Q: What does DFT (PBEsol) give for MgHg5Te6 (space group P3m1, no. 156) (uniaxially strained by +1% along [11-20])?
A: The energy relative to the unstrained cell is 0.329 meV/atom and the uniaxial stress, positive in tension is 0.335 GPa.

Q: What does PET-OMat-S+D3(BJ) (machine-learned potential) give for Mg4ZnO5 (space group I4/mmm) (-1.2% biaxial strain in the (001) plane)?
A: The energy relative to the unstrained cell is 2.841 meV/atom and the mean in-plane stress, positive in tension is -4.123 GPa.

Q: What does rev-vdW-DF2 give for InGa7Te3Se5 (space group P3m1) (+3% biaxial strain in the (0001) plane)?
A: The energy relative to the unstrained cell is 11.66 meV/atom and the mean in-plane stress, positive in tension is 2.254 GPa.

Task: estimate the DFT (PBEsol) result for BaNiO2 (space group Cmcm, no. 63) ((100)-plane biaxial strain: +0.8%).
Answer: energy relative to the unstrained cell 0.978 meV/atom and mean in-plane stress, positive in tension 1.472 GPa

Q: What does MACE-MPA-0 (machine-learned potential) give for Hf3InO (space group Cmcm, no. 63) (biaxially strained by +3% in the (001) plane, cell otherwise fixed)?
A: The energy relative to the unstrained cell is 27.84 meV/atom and the mean in-plane stress, positive in tension is 7.896 GPa.

Q: What does DFT (PBEsol) give for Sr2CaMgCl8 (space group Cmmm, no. 65) ((100)-plane biaxial strain: +1%)?
A: The energy relative to the unstrained cell is 0.866 meV/atom and the mean in-plane stress, positive in tension is 0.699 GPa.

Task: estimate the DFT (PBEsol) result for MnCu4Hg5 (space group P4/mmm, no. 123) ((001)-plane biaxial strain: -1.2%) (remark: doubtful).
Answer: energy relative to the unstrained cell 0.676 meV/atom

Q: What does PET-OMat-S (machine-learned potential) give for TaNbPd (space group P4/nmm, no. 129) ((001)-plane biaxial strain: -1.5%)?
A: The energy relative to the unstrained cell is 6.536 meV/atom and the mean in-plane stress, positive in tension is -4.098 GPa.

Task: estimate the DFT (PBEsol) result for Bi8Te3 (space group R-3m, no. 166) ((0001)-plane biaxial strain: -0.5%).
Answer: energy relative to the unstrained cell 0.374 meV/atom and mean in-plane stress, positive in tension -0.342 GPa

Q: What does DFT (r2SCAN) give for Pb4CdSTe4 (space group R3m, no. 160) (sheared by +1.2% between the [11-20] and [1-100] axes)?
A: The energy relative to the unstrained cell is 0.197 meV/atom and the shear stress is 0.179 GPa.

Q: What does SevenNet-l3i5 (machine-learned potential) give for B2NP (space group R3m) (+4.5% biaxial strain in the (10-10) plane, other dimensions held)?
A: The energy relative to the unstrained cell is 63.73 meV/atom and the mean in-plane stress, positive in tension is 24.20 GPa.

Q: What does rev-vdW-DF2 give for gray Se (uniaxially strained by +3% along [0001])?
A: The energy relative to the unstrained cell is 4.392 meV/atom and the uniaxial stress, positive in tension is 1.894 GPa.